Computed values

formula; space group; functional; electrical conductivity per relaxation time σ/τ of the undoped material at 600 K [×10¹⁸ per Ω m s]; electrical conductivity per relaxation time σ/τ of the undoped material at 900 K [×10¹⁸ per Ω m s]
SbSe2; C2/m, No. 12; HSE06 with spin–orbit coupling; 0.00021; 0.015